Crystal & Symmetry & Theory & Remark & Result \\
\hline
TaRuN & #129 & DFT-PBE & - & unit-cell volume 72.95 Å³; number of formula units Z 2; volume per atom 12.16 Å³ \\
Rb$_2$ZrBr$_6$ & #225 & DFT (r2SCAN) & - & unit-cell volume (Z = 4) 1250 Å³ \\
copper peroxide & #58 & r2SCAN+rVV10 & - & unit-cell volume (6 atoms) 54.84 Å³ \\
layered alpha-lithium metaaluminate & - & DFT-PBE & - & unit-cell volume (hexagonal axes, Z = 3) 99.14 Å³; volume per atom 8.261 Å³ \\
Mg$_2$MoB$_6$ & #191 & PET-OMat-S (machine-learned potential) & - & unit-cell volume (Z = 1) 83.32 Å³ \\
Ni$_3$GeTe$_2$ & #194 & r2SCAN+rVV10 & - & unit-cell volume 217.4 Å³; number of atoms in the cell 12 \\
potassium tetrahydridozincate & #216 & r2SCAN+rVV10 & - & unit-cell volume 424.2 Å³; number of atoms in the cell 28 \\
La2Pt6GaSi & Pmmn & DFT (r2SCAN) & - & unit-cell volume 398.6 Å³; number of atoms in the cell 20 \\
InAl$_2$P$_2$Bi & #44 & DFT (r2SCAN) & - & unit-cell volume 306.7 Å³; number of formula units Z 2 \\
aluminum & #225 & DFT-PBEsol & - & unit-cell volume (4 atoms) 64.66 Å³ \\
Rh5In3 & Cmmm & DFT (r2SCAN) & - & unit-cell volume 253.4 Å³; number of formula units Z 2 \\
LaCoPt$_2$Al$_2$ & #66 & DFT (r2SCAN) & - & unit-cell volume (24 atoms) 413.2 Å³ \\
Ca$_4$Ga$_6$O$_{13}$ & #217 & DFT (r2SCAN) & - & unit-cell volume 726.5 Å³; number of formula units Z 2 \\
BaW$_2$O$_6$ & #12 & hybrid DFT (HSE06) & - & unit-cell volume (Z = 2) 271.4 Å³; volume per atom 15.08 Å³ \\
diiron silicide & #164 & PET-OMat-S (machine-learned potential) & - & unit-cell volume (6 atoms) 63.95 Å³ \\
Na$_2$CrN$_2$ & #24 & r2SCAN+rVV10 & - & unit-cell volume 253.0 Å³; number of atoms in the cell 20 \\
ZnGeTe & #156 & hybrid DFT (HSE06) & - & unit-cell volume (3 atoms) 69.00 Å³ \\
Li$_6$CaAmO$_6$ & #163 & DFT (r2SCAN) & - & unit-cell volume 305.5 Å³; number of formula units Z 2 \\
Ti$_3$Si & #86 & DFT (r2SCAN) & - & unit-cell volume 523.8 Å³; number of atoms in the cell 32 \\
Cu3VTe2Se2 & Cmm2 & r2SCAN+rVV10 & - & unit-cell volume 369.1 Å³; number of atoms in the cell 16 \\
KLiTe & #129 & PET-OMAD-S (machine-learned potential) & - & unit-cell volume 174.1 Å³; number of atoms in the cell 6 \\
NH$_4$ZnF$_3$ & #115 & r2SCAN+rVV10 & - & unit-cell volume (9 atoms) 68.13 Å³ \\
CH$_7$N$_7$O$_4$ & #7 & MACE-MPA-0+D3(BJ) (machine-learned potential) & doubtful: it relaxed to a cell whose proportions differ from the given one's by over 8% & unit-cell volume (38 atoms) 366.0 Å³ \\
LaRu$_3$RhAs$_{12}$ & #148 & DFT (r2SCAN) & - & unit-cell volume (hexagonal axes) 936.9 Å³; number of atoms in the cell 51; volume per atom 18.37 Å³ \\